Simulation summary

- Y₃AuGa₁₂ (P4/mmm): r2SCAN real part of the dielectric function at 633 nm -14, imaginary dielectric function ε2(633 nm) 35
- ScMg₅Pd₂ (Immm): r2SCAN real part of the dielectric function at 633 nm -11, imaginary dielectric function ε2(633 nm) 10
- SrAgTe₂Se₄ (I4̄2m): r2SCAN+rVV10 real part of the dielectric function at 633 nm -6.9, imaginary dielectric function ε2(633 nm) 11
- La₂RhIrAl₄ (Amm2): r2SCAN real part of the dielectric function at 633 nm -2.5, imaginary dielectric function ε2(633 nm) 17
- HoAuIn (P6̄2m): r2SCAN real part of the dielectric function at 633 nm 0.82, imaginary dielectric function ε2(633 nm) 20
- Ta₃Cr (Immm): r2SCAN real part of the dielectric function at 633 nm 0.89, imaginary dielectric function ε2(633 nm) 21
- GdNi₂O₄ (Fd3̄m): r2SCAN+U real part of the dielectric function at 633 nm 2.1, imaginary dielectric function ε2(633 nm) 6.5
- Ni₂AlSi₃ (C222₁): r2SCAN real part of the dielectric function at 633 nm 10, imaginary dielectric function ε2(633 nm) 15
- Ti₂WGe₆ (C222): r2SCAN real part of the dielectric function at 633 nm 14, imaginary dielectric function ε2(633 nm) 29
- DyCuAl (P6̄2m): r2SCAN real part of the dielectric function at 633 nm -0.50, imaginary dielectric function ε2(633 nm) 19
- CaMgAgIn (F4̄3m): r2SCAN real part of the dielectric function at 633 nm -13, imaginary dielectric function ε2(633 nm) 16
- PdV₂Se₆ (C2/m): r2SCAN+rVV10 real part of the dielectric function at 633 nm 11, imaginary dielectric function ε2(633 nm) 14